First-principles data

With DFT-PBE, we obtain for zinc-blende BeSe (F-43m) a hole effective mass (harmonic mean over directions) of 0.344 m_e.
Calculations on ScY2GaN4 (R-3m) with DFT-PBE yield a hole effective mass (harmonic mean over directions) of 0.573 m_e.
With DFT (LDA), we obtain for MoSeTe (P-6m2) ((0001) biaxial strain, ε = +0.5%) (remark: doubtful) a hole effective mass (harmonic mean over directions) of 0.985 m_e.
Calculations on the tantalum vanadium molybdenum oxide TaVMoO8 (Cm) (at p = 5 GPa) with DFT-PBEsol yield a hole effective mass (harmonic mean over directions) of 2.151 m_e.
With GLLB-SC, we obtain for cubic Li2S (+2.4% (111) biaxial strain, out-of-plane dimension fixed) a hole effective mass (harmonic mean over directions) of 0.866 m_e.
Calculations on SnGeO3 (R32) with PBE+D3 yield a hole effective mass (harmonic mean over directions) of 0.520 m_e.
Calculations on the sodium selenide Na2Se (Fm-3m) (in the unit cell of Na2S) with DFT-PBEsol (remark: doubtful) yield a hole effective mass (harmonic mean over directions) of 0.726 m_e.
With r²SCAN+rVV10, we obtain for the scandium indium aluminum nitride ScInAlN3 (P3m1) (remark: doubtful) a hole effective mass (harmonic mean over directions) of 0.704 m_e.
Calculations on Ti3GeO8 (Cm) ((100) biaxial strain, ε = -3%) with revPBE (remark: doubtful) yield a hole effective mass (harmonic mean over directions) of 2.708 m_e.
Calculations on rock-salt NaCl (Fm-3m) (at 2 GPa) with revPBE yield a hole effective mass (harmonic mean over directions) of 1.240 m_e.
With DFT-PBE, we obtain for GaAl2PAs2 (I-4m2) a hole effective mass (harmonic mean over directions) of 0.207 m_e.
Calculations on defect chalcopyrite HgGa2S4 with DFT-PBEsol yield a hole effective mass (harmonic mean over directions) of 0.379 m_e, a G_VRH of 22.90 GPa, a VRH-averaged elastic modulus E of 57.95 GPa, a stiffness matrix element C11 of 59.31 GPa and a stiffness matrix element C12 of 27.59 GPa.
With DFT-PBEsol, we obtain for the yttrium aluminum nitride YAlN2 (P3m1) ((0001) biaxial strain, ε = -3%) a hole effective mass (harmonic mean over directions) of 1.038 m_e, a G_VRH of 30.54 GPa, a VRH-averaged elastic modulus E of 85.88 GPa, a stiffness matrix element C11 of 224.7 GPa and a stiffness matrix element C12 of 99.90 GPa.
With DFT-r2SCAN, we obtain for HgNI (P2_1/c) (at p = 4 GPa) a hole effective mass (harmonic mean over directions) of 0.358 m_e.
Calculations on GaAlBAs3 (P3m1) ((0001) biaxial strain, ε = -0.8%) with DFT-PBE (remark: doubtful: the gap is so narrow that the bands may be inverted) yield a hole effective mass (harmonic mean over directions) of 0.122 m_e.
Calculations on rock-salt RbH (Fm-3m) with DFT-PBEsol yield a hole effective mass (harmonic mean over directions) of 0.826 m_e, a G_VRH of 9.13 GPa, a VRH-averaged elastic modulus E of 22.02 GPa, a stiffness matrix element C11 of 28.35 GPa, a stiffness matrix element C12 of 4.55 GPa and a stiffness matrix element C44 of 7.64 GPa.
With DFT-r2SCAN, we obtain for the gallium indium phosphide Ga2InP3 (P3m1) a hole effective mass (harmonic mean over directions) of 0.229 m_e.
With DFT-PBE, we obtain for the beryllium mercury sulfide BeHgS2 (R3m) ([0001] axis strained uniaxially by +3.6%) a hole effective mass (harmonic mean over directions) of 0.306 m_e.
Calculations on B3N2P (Imm2) (uniaxial strain ∥ [100]: +1.6%, transverse dimensions constant) with mBJ (remark: doubtful) yield a hole effective mass (harmonic mean over directions) of 0.454 m_e.
Calculations on antifluorite Li2Te (Fm-3m) ([111] axis strained uniaxially by -1.2%) with DFT-PBE yield a hole effective mass (harmonic mean over directions) of 0.470 m_e, a strain energy of 0.592 meV/atom and a longitudinal stress in uniaxial tension (+) or compression (−) of -0.604 GPa.
Calculations on the rubidium tin oxide Rb2Sn2O3 (R-3m) ((0001) biaxial strain, ε = -0.5%) with DFT-PBE (remark: doubtful: the differences between the cells may be largely numerical noise or rounding) yield a hole effective mass (harmonic mean over directions) of 0.249 m_e.
Calculations on rock-salt BaTe (Fm-3m) ([110] axis strained uniaxially by +1.5%) with PBE+D3(BJ) yield a hole effective mass (harmonic mean over directions) of 0.387 m_e, a strain energy of 0.965 meV/atom and a longitudinal stress in uniaxial tension (+) or compression (−) of 0.507 GPa.
With PBE+D3, we obtain for BiSbSTe2 (R3m) a hole effective mass (harmonic mean over directions) of 0.119 m_e.
With rSCAN, we obtain for ZrSiC2 (P3m1) (remark: doubtful) a hole effective mass (harmonic mean over directions) of 0.419 m_e.